At the vdW-DF-cx level, rocksalt CdTe in Fm-3m shows a volume of the unit cell (8 atoms) of 220.8 Å³.

According to r2SCAN, B1 Mn1 Pt2 in Cmcm has a cell volume of 214.7 Å³ and a number of atoms in the cell of 16.

At the revPBE0 level, Ac1 Bi1 Cs1 K1 Te4 in P2/m shows a unit cell volume of 346.7 Å³ and a number of formula units Z of 1.

According to r2SCAN, Li1 N4 Zr3 in I4/mmm has a cell volume V of 184.6 Å³ and a number of formula units Z of 2.

At the rSCAN level, Cd1 Cl1 Cs2 I3 in Immm shows a cell volume of 617.2 Å³ and a number of formula units Z of 2.

According to r2SCAN, Co1 Cu2 La1 in R3m has a unit cell volume (hexagonal axes) of 215.9 Å³, a number of formula units Z of 3 and a volume per atom of 17.99 Å³.

At the r²SCAN+rVV10 level, Ca1 S2 Sn1 in P4/nmm shows a conventional cell volume of 189.9 Å³, a number of atoms in the cell of 8 and a volume per atom of 23.74 Å³.

According to SG4, rocksalt HfC in Fm-3m has a unit cell volume (8 atoms) of 97.57 Å³.